Simulation summary

* Al4Cr4V3Nb(001) (space group P4mm, #99): r²SCAN E_surf 2.05 J/m²
* Ti2ZrO(100) (space group Cmmm, #65): r²SCAN+rVV10 WF 4.01 eV
* MoTi2C2N (space group P63/mmc, #194), spin-orbit: if heavy: r²SCAN with the coupling to phonons Sommerfeld coefficient γ (r2SCAN, SOC-corrected where applicable) 14.38 mJ/(mol K²)
* Li2NaF3 (space group Immm, #71): r²SCAN lowest ω_opt(Γ) (< 0 if imaginary) 21.07 cm⁻¹, relative permittivity εr (electronic contribution, averaged over directions) 1.888, static refractive index n(0) averaged over directions 1.374
* low-temperature monoclinic barium bismuth oxide (space group P21/c, #14), electrons in the conduction band: HSE06 + SOC largest ratio of power factor to scattering time at 300 K with a thermopower of at least 100 μV/K in magnitude 4.3 ×10¹⁰ W/(m K² s), largest ratio of power factor to scattering time at 600 K with a thermopower of at least 100 μV/K in magnitude 20 ×10¹⁰ W/(m K² s)
* In5Ga5Sn (space group P-6m2): r²SCAN main component Vzz of the EFG tensor at Sn 2.18 ×10²¹ V/m², Sn-site field-gradient asymmetry parameter 0.00
* Mn5TiP6O24 (space group P1, #1): r²SCAN+U bulk modulus K 131 GPa
* h-Al2Ti: r²SCAN resistivity–mean free path product along the worst axis 25.4 ×10⁻¹⁶ Ω m²
* V2O3F3 (space group P1, #1): r²SCAN+U shifted to the HSE06 gap optical absorption edge at 1 μm⁻¹ (direct transitions only) 2.86 eV, calculated optical absorption onset relative to Eg 0.03 eV, optical absorption edge at 10 μm⁻¹ (direct transitions only) 2.88 eV, α_direct at λ = 589 nm 0.00 per μm, ideal solar cell efficiency for a 0.5 μm thick absorber with direct absorption only 6.2 %
* TiMnCs2Se4 (space group Fddd, #70): r²SCAN+rVV10 magnetic moment 0.00 μB/atom
* Y4CuAg2Zn (space group R-3m): r²SCAN mean imaginary dielectric constant ε₂ due to interband transitions at wavelengths of 800 to 2500 nm 29
* Nb2Mg4O9(0001) (space group P-3c1, #165), outermost layer Mg, subsurface 3 O: r²SCAN outward displacement of the outermost Mg atoms relative to the slab centre -0.67 Å
* amorphous Ge17Si14Se57Te12: r²SCAN+rVV10 (remark: a learned potential made the glass) constant-volume specific heat (harmonic approximation, 500 K) 0.316 J g⁻¹ K⁻¹, constant-volume specific heat (harmonic approximation, 600 K) 0.319 J g⁻¹ K⁻¹
* PdRb2F5 (space group P4/mmm, #123): HSE calculated minimum direct band gap 2.99 eV
* ordered Rb2.5Na0.5CO3F (space group Pm, #6): r²SCAN me* 0.60 m₀
* calcite-type gallium orthoborate(10-14): r²SCAN E_surf 0.87 J/m²
* zinc-blende BeS (space group F-43m), S vacancy: r²SCAN with HSE06 band edges spectral width of the emission at T = 300 K (h⁺ capture, initial q = +1) 0.58 eV
* Y8C3OSe4 (space group R-3m): r²SCAN width of the photon-energy range with hyperbolic dispersion 0.04 eV, mean imaginary dielectric constant ε₂ due to interband transitions at wavelengths of 800 to 2500 nm 1.1
* ordered InAs0.75P0.25 (space group P-43m, #215), mobile holes (h⁺): HSE06 + SOC largest ratio of power factor to scattering time at 300 K with a thermopower of at least 100 μV/K in magnitude 5.9 ×10¹⁰ W/(m K² s), largest ratio of power factor to scattering time at 600 K with a thermopower of at least 100 μV/K in magnitude 26 ×10¹⁰ W/(m K² s)
* MoTaCN (space group Pmm2, #25): r²SCAN ρ_calc 11.89 g/cm³, energy above the convex hull of competing phases 28 meV/atom, cohesive energy Ec 7.23 eV atom⁻¹, density of states at the Fermi level 0.14 per eV per atom
* orthorhombic Ru5Si3(010)/wurtz-stannite Cu2MgSiSe4(010) junction: r²SCAN+rVV10 (remark: this method failed a lab check: work of separation) ideal work of separation (W_sep) 1.22 J/m²
* Ta2ZrC3(010) (space group C2/c, #15), film 14.3 angstroms in thickness: r²SCAN density of states within about 0.2 eV of the Fermi energy 0.295 states/eV per atom
* KTaCl6 (space group C2/c): r²SCAN+rVV10 shear modulus G 8 GPa, E-modulus 21 GPa
* Na2YNpSe4 (space group P2/m): HSE calculated minimum direct band gap 1.62 eV